At the the bands' velocities (r²SCAN, with PBEsol's spin-orbit correction) level, HfZn2Al in P4/mmm (spin-orbit: if heavy) shows a plasma energy in r2SCAN, with any correction for spin-orbit coupling of 5.19 eV. At the r²SCAN + SOC level, Bi3Te2S in P-3m1 (remark: The undoped crystal's own electrons and holes change the coefficient by 10 μV/K or more up to 10¹⁹ per cm³ at 300 K, up to 10²⁰ at 600 K and up to 10²⁰ at 900 K, and the second set's often at heavier doping and lower temperature too. Those values hang on the gap, and on giving electrons and holes the same relaxation time. r2SCAN usually makes a gap too narrow. HSE06 gives these bands a gap of 0.04 eV) shows a undoped Seebeck coefficient (a, 300 K) of 89 μV/K and a undoped Seebeck coefficient (a, 600 K) of 34 μV/K. According to r²SCAN+rVV10, ullmannite-type IrSbSe in P213, No. 198 has a volume of 20 Å³/atom. According to r²SCAN with HSE06 band edges, a gallium monovacancy (V_Ga) in CuPt-ordered GaAs0.5P0.5 in R3m, No. 160 (Wyckoff position 3a at (0, 0, 0), chemical potentials most favourable to the defect) (remark: further charges may be stable) has a formation energy with Fermi level at valence band top (charge -3) of 5.04 eV.